First-principles data

GaBiS₃ [#40]; r2SCAN+rVV10; layer exfoliation energy: 13.0 meV/Å²; exfoliation energy: 31 meV/atom; E_exf (lower-energy stacking): 16.1 meV/Å²
Zr₇C₂N₆ [#212]; GGA-PBEsol; crystal density: 6.52 g/cm3; energy above the convex hull of competing phases: 154 meV/atom; N(EF): 0.20 per eV per atom
K2ZnGeS4 [I-42m]; HSE; formation enthalpy: -0.98 eV/atom
strontium hexafluorotitanate (SrTiF₆) [#225], conduction electrons; HSE06 + SOC (remark: The electrons are so heavy that they may hop rather than move in bands, which the calculation assumes); Seebeck coefficient at 300 K and a carrier concentration of 1e+18 cm⁻³: -828 μV/K; Seebeck coefficient at 300 K and a carrier concentration of 1e+19 cm⁻³: -630 μV/K; Seebeck coefficient at 300 K and a carrier concentration of 1e+20 cm⁻³: -431 μV/K; Seebeck coefficient at 300 K and a carrier concentration of 1e+21 cm⁻³: -232 μV/K
Li₂TeS₃ [#9]; r²SCAN (remark: doubtful: it relaxed to a cell whose proportions differ from the given one's by over 8%); lowest zone-center optical phonon frequency (negative if imaginary): 54.62 1/cm; mean electronic dielectric constant ε∞: 5.906; isotropically averaged refractive index n(λ → ∞): 2.430
rock-salt tin telluride [#225], conduction electrons; HSE06 + SOC; max. power factor/τ (Seebeck magnitude ≥ 100 μV/K, T = 300 K): 15 ×10¹⁰ W/(m K² s)
Zn₅IrY₆ [#65]; r²SCAN; bare intraband plasma frequency ħω_p: 3.20 eV; lowest unscreened intraband plasma energy over electric-field directions: 2.86 eV; lowest-energy plasmon: 12.79 eV; solar energy absorption of an opaque layer: 46 %; light transmittance τv of a 10 nm layer: 29 %; spectral width of the indefinite-permittivity range: 0.00 eV
ZrFe3 [R-3m]; r2SCAN + SOC; spin magnetization: 1.22 T
In₃Y₅(10-11) [#193], top layer Y, then In; r²SCAN; work function Φ: 3.11 eV
Bi₂Y₄SbSe [#10], 121Sb Mössbauer resonance; r2SCAN+rVV10; Sb isomer shift relative to InSb: 1.63 mm/s; eQV_zz(Sb): -1.06 mm/s; electric field gradient Vzz at Sb: 2.41 ×10²¹ V/m²; EFG asymmetry parameter η at the Sb site: 0.78
chalcopyrite-type zinc germanium phosphide; BEEF-vdW; modulus of elasticity in shear (isotropic): 48.3 GPa; orientation-averaged Young's modulus: 118 GPa; isotropic Poisson's ratio: 0.224; second-order elastic constant C11: 116 GPa; second-order elastic constant C12: 47.5 GPa; second-order elastic constant C13: 49.9 GPa
Ir₄RhY₅ [#123]; r²SCAN; Y 4d orbital occupancy per atom: 2.1; band center ε_4d − EF of occupied Y states: -2.85 eV; Rh 4d orbital occupancy per atom: 8.5; band center ε_4d − EF of occupied Rh states: -2.42 eV; Ir 5d orbital occupancy per atom: 8.1; band center ε_5d − EF of occupied Ir states: -2.62 eV